Stillinger-Weber (force field) gives Zn5Hg3S8 (P3m1, trigonal) a unit cell volume (16 atoms) of 347.0 Å³ and a volume per atom of 21.69 Å³.
DFT-PBEsol predicts that Fe4CoPd3 (P4/mmm) has a cell volume V of 101.2 Å³, a number of formula units Z of 1 and a volume per atom of 12.66 Å³.
DFT-PBEsol predicts that NpP (Fm-3m, cubic) has a conventional cell volume (Z = 4) of 166.7 Å³ and a volume per atom of 20.83 Å³.
r2SCANh gives La7InAl7SbO24 (P1, triclinic) a unit-cell volume of 452.0 Å³ and a number of atoms in the cell of 40.
DFT-HSE06 gives Hg3CdS2Se2 (Cmm2, orthorhombic) a cell volume V of 441.8 Å³ and a number of formula units Z of 2.
DFT-r2SCAN predicts that TlAlO2 (Fd-3m, cubic) has a unit cell volume (Z = 8) of 511.4 Å³.
DFT-r2SCAN predicts that In3NAs2 (Imm2, orthorhombic) has a unit cell volume (12 atoms) of 281.4 Å³.
DFT-r2SCAN predicts that BaAgIn3 (I4mm, tetragonal) has a unit cell volume (10 atoms) of 282.8 Å³.
DFT-r2SCAN gives La2NiCu (Amm2) a unit-cell volume (8 atoms) of 192.7 Å³.
DFT-r2SCAN predicts that Zr2Si2CGe3 (Cmm2) has a unit-cell volume (16 atoms) of 299.3 Å³.
PET-OMAD-S (machine-learned potential) gives Na2InCl3 (P-3m1, trigonal) a unit cell volume (6 atoms) of 148.4 Å³.
DFT-PBEsol predicts that chalcopyrite ZnGeSb2 (I-42d) has a unit-cell volume (Z = 4) of 449.3 Å³.